Computed values

When Tl₂HgPdF₆ (space group Fm3̄m, cubic) is calculated with DFT-r2SCAN, the AFM ordering temperature (TN) is 70 K, the magnetic ordering temperature in the mean-field approximation is 161 K, the Curie-Weiss temperature θCW is -407 K, the width of the magnon spectrum is 77 meV, the spin-wave velocity vsw (maximum) is 51 km/s and the spin-wave velocity along the slowest direction is 15 km/s.
When AuGe(PO₄)₂ (space group C2/m, monoclinic) is calculated with DFT-r2SCAN, the AFM ordering temperature (TN) is 18 K, the magnetic ordering temperature in the mean-field approximation is 42 K and the Curie-Weiss temperature θCW is -43 K.
We ran DFT-r2SCAN on SrNi2Pt3 (space group P6/mmm) and found that its AFM ordering temperature (TN) is 94 K and its width of the magnon spectrum is 124 meV.
When Sc4Rh (space group I4/m) is calculated with DFT-r2SCAN (remark: The state that began with all its spins parallel has lost its moments, and lies 15 meV per spin above this order in r2SCAN, which is far more than parallel spins do in the model. So its spins don't follow the model, and none of these values can be relied on), the AFM ordering temperature (TN) is 60 K, the magnetic ordering temperature in the mean-field approximation is 82 K, the Curie-Weiss temperature θCW is 59 K and the width of the magnon spectrum is 236 meV.
When Ba2ScMoO6 (space group I4/mmm) is calculated with r2SCAN+U, the AFM ordering temperature (TN) is 38 K, the magnetic ordering temperature in the mean-field approximation is 94 K, the Curie-Weiss temperature θCW is -97 K, the width of the magnon spectrum is 49 meV and the spin-wave velocity vsw (maximum) is 31 km/s.
We ran DFT-r2SCAN on KNa₂FeO₃ (space group Pnma, orthorhombic) and found that its AFM ordering temperature (TN) is 96 K, its magnetic ordering temperature in the mean-field approximation is 806 K, its Curie-Weiss temperature θCW is -799 K, its width of the magnon spectrum is 88 meV, its spin-wave velocity vsw (maximum) is 41 km/s and its spin-wave velocity along the slowest direction is 3.9 km/s.
We ran r2SCAN+U+rVV10 on Cs2CuBrCl3 (space group I4mm) and found that its AFM ordering temperature (TN) is 23 K, its magnetic ordering temperature in the mean-field approximation is 68 K, its Curie-Weiss temperature θCW is -104 K, its width of the magnon spectrum is 35 meV and its spin-wave velocity vsw (maximum) is 19 km/s.
We ran DFT-r2SCAN on Sr₈Mn₃N₉ (space group P2₁/c, monoclinic) and found that its AFM ordering temperature (TN) is 38 K, its magnetic ordering temperature in the mean-field approximation is 75 K, its Curie-Weiss temperature θCW is 35 K, its width of the magnon spectrum is 54 meV, its spin-wave velocity vsw (maximum) is 6.2 km/s and its spin-wave velocity along the slowest direction is 1.5 km/s.
We ran r2SCAN+U+rVV10 on NaHgMnCl₅ (space group C2/c, monoclinic) and found that its AFM ordering temperature (TN) is 4.8 K, its magnetic ordering temperature in the mean-field approximation is 6.7 K, its Curie-Weiss temperature θCW is -6.7 K, its width of the magnon spectrum is 0.81 meV, its spin-wave velocity vsw (maximum) is 0.51 km/s and its spin-wave velocity along the slowest direction is 0.18 km/s.
When YScTi2Ge2 (space group P4mm) is calculated with DFT-r2SCAN, the AFM ordering temperature (TN) is 233 K, the magnetic ordering temperature in the mean-field approximation is 319 K and the width of the magnon spectrum is 523 meV.
When LaGdO₂I₂ (space group P4mm, tetragonal) is calculated with r2SCAN+rVV10, the AFM ordering temperature (TN) is 2.7 K, the magnetic ordering temperature in the mean-field approximation is 5.9 K and the Curie-Weiss temperature θCW is -6.9 K.
We ran DFT-r2SCAN on tetragonal SrCrO3 (space group P4/mmm) and found that its AFM ordering temperature (TN) is 233 K, its magnetic ordering temperature in the mean-field approximation is 366 K, its width of the magnon spectrum is 150 meV and its spin-wave velocity vsw (maximum) is 34 km/s. In the lab, it shows a Néel temperature of 40 K (tetragonal perovskite, approximate; minority tetragonal phase).
When PbOsF₆ (space group P1̄, triclinic) is calculated with DFT-r2SCAN, the AFM ordering temperature (TN) is 2.3 K, the magnetic ordering temperature in the mean-field approximation is 3.8 K, the Curie-Weiss temperature θCW is 0.27 K, the width of the magnon spectrum is 1.6 meV, the spin-wave velocity vsw (maximum) is 0.46 km/s and the spin-wave velocity along the slowest direction is 0.10 km/s.
We ran r2SCAN+U on Zn2CoWO6 (space group R3) and found that its AFM ordering temperature (TN) is 11 K, its magnetic ordering temperature in the mean-field approximation is 13 K, its Curie-Weiss temperature θCW is -15 K, its width of the magnon spectrum is 2.5 meV, its spin-wave velocity vsw (maximum) is 1.7 km/s and its spin-wave velocity along the slowest direction is 1.2 km/s.
We ran r2SCAN+U+rVV10 on vanadium tetrafluoride (VF₄) (space group P2₁/c, monoclinic) and found that its AFM ordering temperature (TN) is 10 K, its magnetic ordering temperature in the mean-field approximation is 24 K, its Curie-Weiss temperature θCW is -24 K, its width of the magnon spectrum is 13 meV and its spin-wave velocity vsw (maximum) is 4.9 km/s.
We ran r2SCAN+U on CaMnO₂ (space group Pmmn, orthorhombic) and found that its AFM ordering temperature (TN) is 29 K, its magnetic ordering temperature in the mean-field approximation is 65 K, its Curie-Weiss temperature θCW is -111 K, its width of the magnon spectrum is 8.8 meV and its spin-wave velocity vsw (maximum) is 4.9 km/s.
We ran r2SCAN+U on BiVO(PO₄) (space group P1̄, triclinic) and found that its AFM ordering temperature (TN) is 4.1 K, its magnetic ordering temperature in the mean-field approximation is 28 K, its Curie-Weiss temperature θCW is -28 K, its width of the magnon spectrum is 3.0 meV, its spin-wave velocity vsw (maximum) is 1.5 km/s and its spin-wave velocity along the slowest direction is 0.50 km/s.
We ran DFT-r2SCAN on LiBa₂Cu₃O₆ (space group Fmmm, orthorhombic) and found that its AFM ordering temperature (TN) is 19 K, its magnetic ordering temperature in the mean-field approximation is 76 K, its Curie-Weiss temperature θCW is 47 K, its width of the magnon spectrum is 71 meV and its spin-wave velocity vsw (maximum) is 3.7 km/s.
When MnIn(BO₃)₂ (space group P1̄, triclinic) is calculated with r2SCAN+U, the AFM ordering temperature (TN) is 17 K, the magnetic ordering temperature in the mean-field approximation is 29 K, the Curie-Weiss temperature θCW is 5.2 K, the width of the magnon spectrum is 5.8 meV, the spin-wave velocity vsw (maximum) is 1.5 km/s and the spin-wave velocity along the slowest direction is 0.39 km/s.
When Cu2CrTe4 (space group P-42m) is calculated with DFT-r2SCAN, the AFM ordering temperature (TN) is 357 K, the magnetic ordering temperature in the mean-field approximation is 464 K, the Curie-Weiss temperature θCW is -690 K, the width of the magnon spectrum is 135 meV and the spin-wave velocity along the slowest direction is 61 km/s.
When BaGd₂O₄ (space group Fd3̄m, cubic) is calculated with DFT-r2SCAN, the AFM ordering temperature (TN) is 0.54 K, the magnetic ordering temperature in the mean-field approximation is 8.4 K, the Curie-Weiss temperature θCW is -24 K and the width of the magnon spectrum is 1.2 meV.
When iron borate (FeBO₃) (space group P2₁/c, monoclinic) is calculated with r2SCAN+U, the AFM ordering temperature (TN) is 267 K, the magnetic ordering temperature in the mean-field approximation is 511 K, the Curie-Weiss temperature θCW is -560 K, the width of the magnon spectrum is 53 meV, the spin-wave velocity vsw (maximum) is 19 km/s and the spin-wave velocity along the slowest direction is 4.3 km/s. In the lab, FeBO3 (calcite type, R-3c) shows a Néel temperature of 350 K (canted antiferromagnet (weak ferromagnet)).
We ran DFT-r2SCAN on Cr₄RuRh (space group F4̄3m, cubic) (remark: With all its spins parallel, the crystal lies 0.21 meV per spin above this order in r2SCAN, which is far less than in the model. So its spins don't follow the model, and none of these values can be relied on) and found that its AFM ordering temperature (TN) is 16 K, its magnetic ordering temperature in the mean-field approximation is 45 K, its Curie-Weiss temperature θCW is -86 K and its width of the magnon spectrum is 193 meV.
When manganese thiogallate (MnGa₂S₄) (space group C2/c, monoclinic) is calculated with DFT-r2SCAN, the AFM ordering temperature (TN) is 32 K, the magnetic ordering temperature in the mean-field approximation is 51 K, the Curie-Weiss temperature θCW is -77 K, the width of the magnon spectrum is 7.3 meV, the spin-wave velocity vsw (maximum) is 2.7 km/s and the spin-wave velocity along the slowest direction is 1.6 km/s. Measurements on MnGa2S4 (C2/c) find a Néel temperature of 23.5 K (alpha, monoclinic) and a Curie-Weiss temperature of -50 K (alpha, monoclinic).
When MnAl₂TiO₆ (space group R3, rhombohedral) is calculated with r2SCAN+U, the AFM ordering temperature (TN) is 12 K, the magnetic ordering temperature in the mean-field approximation is 20 K, the Curie-Weiss temperature θCW is -31 K, the width of the magnon spectrum is 2.6 meV, the spin-wave velocity vsw (maximum) is 1.8 km/s and the spin-wave velocity along the slowest direction is 0.43 km/s.
When Cs₂RuO₃ (space group P6̄2c, hexagonal) is calculated with r2SCAN+rVV10, the AFM ordering temperature (TN) is 3.5 K, the magnetic ordering temperature in the mean-field approximation is 4.4 K, the Curie-Weiss temperature θCW is -5.4 K and the width of the magnon spectrum is 1.3 meV.
When K₃HgMn₂Cl₉ (space group P3̄m1, trigonal) is calculated with r2SCAN+U+rVV10, the AFM ordering temperature (TN) is 50 K, the magnetic ordering temperature in the mean-field approximation is 98 K, the Curie-Weiss temperature θCW is -177 K, the width of the magnon spectrum is 13 meV, the spin-wave velocity vsw (maximum) is 8.4 km/s and the spin-wave velocity along the slowest direction is 2.3 km/s.
When Na₂MgMnO₄ (space group P2/m, monoclinic) is calculated with r2SCAN+U, the AFM ordering temperature (TN) is 22 K, the magnetic ordering temperature in the mean-field approximation is 73 K, the Curie-Weiss temperature θCW is 60 K, the width of the magnon spectrum is 27 meV, the spin-wave velocity vsw (maximum) is 1.4 km/s and the spin-wave velocity along the slowest direction is 0.30 km/s.